Simulation summary

According to r2SCAN, Mn2Rh5CuSb2 in No. 160 has a cell volume V (hexagonal axes) of 446.1 Å³ and a number of formula units Z of 3.
At the r2SCAN level, Ba2Mn2SnAs4 in Pm shows a cell volume V of 258.0 Å³ and a number of formula units Z of 1.
At the PET-MAD-S 1.6+D3(BJ) (machine-learned potential) level, SnSSe in No. 11 shows a cell volume V of 147.4 Å³ and a number of formula units Z of 2.
At the PET-OMat-S (machine-learned potential) level, Al3As2Sb in No. 44 shows a cell volume V of 307.4 Å³, a number of formula units Z of 2 and a volume per atom of 25.61 Å³.
At the PBE level, scandium orthoaluminate (ScAlO3) in No. 160 shows a cell volume V (hexagonal axes) of 159.3 Å³ and a number of atoms in the cell of 15.
At the PET-OMat-S (machine-learned potential) level, Zr2AuGa3 in No. 166 shows a cell volume V (hexagonal axes) of 320.9 Å³ and a number of formula units Z of 3.
According to r2SCAN+rVV10, Sr6Sb3O2 in I4/mmm has a cell volume V (Z = 2) of 655.2 Å³.
According to r2SCAN, Sr2InTaO6 in R-3 has a cell volume V (hexagonal axes, 30 atoms) of 403.5 Å³ and a volume per atom of 13.45 Å³.
At the r2SCAN level, zinc hexafluorostannate (ZnSnF6) in No. 148 shows a cell volume V (hexagonal axes, 24 atoms) of 318.7 Å³.
At the PET-OMat-S (machine-learned potential) level, NaLa2TlSe4 in No. 10 shows a cell volume V of 249.8 Å³, a number of atoms in the cell of 8 and a volume per atom of 31.23 Å³.
According to MACE-MPA-0 (machine-learned potential), TiNiAl2 in No. 63 has a cell volume V of 231.2 Å³ and a number of formula units Z of 4.
At the HSEsol level, SrCu16Be7SnSi7Te32 in No. 111 shows a cell volume V (64 atoms) of 1623 Å³.
At the MACE-MPA-0 (machine-learned potential) level, cubic lanthanum cobalt oxide in No. 221 shows a cell volume V of 58.50 Å³, a number of formula units Z of 1 and a volume per atom of 11.70 Å³.
At the r2SCAN+rVV10 level, Pb2Se3 in No. 166 shows a cell volume V (hexagonal axes, Z = 3) of 410.9 Å³.
According to PET-OMat-S (machine-learned potential), InCuSn8 in C222 has a cell volume V (20 atoms) of 536.1 Å³.
According to r2SCAN, Sc2InGaN4 in No. 12 has a cell volume V of 179.4 Å³ and a number of formula units Z of 2.